1. FePS (space group P21/c, #14): r2SCAN highest polar longitudinal frequency 508 cm-1
2. GeSe2 (space group Fdd2): r2SCAN and r2SCAN+rVV10 highest polar longitudinal frequency 328 cm-1
3. Rb2Te5 (space group C2/m, #12): r2SCAN and r2SCAN+rVV10 highest polar longitudinal frequency 169 cm-1
4. BiCuF6 (space group R-3, #148): r2SCAN and HSE06 highest polar longitudinal frequency 565 cm-1
5. strontium thiogallate (SrGa2S4) (space group Fddd, #70): r2SCAN highest polar longitudinal frequency 407 cm-1
6. perovskite potassium copper fluoride (space group I4/mcm, #140): r2SCAN and HSE06 highest polar longitudinal frequency 565 cm-1
7. AgAuCr2Se4 (space group P-6m2, #187): r2SCAN and PBEsol+U highest polar longitudinal frequency 309 cm-1
8. LiAlSiO4·H2O (space group Pna21): r2SCAN highest polar longitudinal frequency 3691 cm-1
9. strontium carbide-II (space group C2/c, #15): r2SCAN highest polar longitudinal frequency 355 cm-1
10. monoclinic Ba2CuSi2O7: r2SCAN and HSE06 (remark: has imaginary modes) highest polar longitudinal frequency 1048 cm-1
11. orthorhombic holmium aluminate: r2SCAN highest polar longitudinal frequency 763 cm-1
12. Be2Sn2As3P (space group C2, #5): r2SCAN highest polar longitudinal frequency 556 cm-1
13. GaAs3O9 (space group Cc, #9): r2SCAN highest polar longitudinal frequency 1017 cm-1
14. iron(II) titanate (FeTiO3) (space group Cc, #9): r2SCAN+U and HSE06 highest polar longitudinal frequency 786 cm-1
15. CsSmSiS4 (space group P212121): r2SCAN and r2SCAN+rVV10 highest polar longitudinal frequency 587 cm-1
16. Ag2P2O7 (space group C2/c): r2SCAN and HSE06 highest polar longitudinal frequency 1208 cm-1
17. zinc chromate (ZnCrO4) (space group Cmcm, #63): r2SCAN highest polar longitudinal frequency 1025 cm-1
18. collinsite (Ca2Mg(PO4)2·2H2O): r2SCAN highest polar longitudinal frequency 3288 cm-1
19. KLi3PbO4 (space group P-1): r2SCAN highest polar longitudinal frequency 662 cm-1
20. K2AuP (space group Cmcm, #63): r2SCAN and r2SCAN+rVV10 highest polar longitudinal frequency 322 cm-1
21. NaBN2H6 (space group P21/c): r2SCAN highest polar longitudinal frequency 3490 cm-1
22. α-Sr2CrO4 (space group I4/mmm, #139): r2SCAN+U and HSE06 highest polar longitudinal frequency 743 cm-1
23. Ag2PtF6 (space group R-3, #148): r2SCAN and r2SCAN+rVV10 highest polar longitudinal frequency 604 cm-1
24. La(CN2)Cl (space group P21/m, #11): r2SCAN highest polar longitudinal frequency 2178 cm-1
25. BaIn2Te4 (space group I422, #97): r2SCAN and r2SCAN+rVV10 highest polar longitudinal frequency 181 cm-1
26. ZnInVF6 (space group C2, #5): r2SCAN+U and HSE06 highest polar longitudinal frequency 581 cm-1
27. rubidium hydroxide (RbOH) (space group Cmc21, #36): r2SCAN highest polar longitudinal frequency 3612 cm-1
28. LuMoO4 (space group C2/c, #15): PBEsol+U highest polar longitudinal frequency 818 cm-1
29. CdAlCl4 (space group P-1): r2SCAN and r2SCAN+rVV10 highest polar longitudinal frequency 536 cm-1
30. Ca2HfTiO6 (space group P21/c, #14): r2SCAN highest polar longitudinal frequency 744 cm-1
31. Sr2CuO2F (space group R-3m, #166): r2SCAN highest polar longitudinal frequency 694 cm-1
32. CrSnO4 (space group P21/c, #14): r2SCAN+U and HSE06 highest polar longitudinal frequency 807 cm-1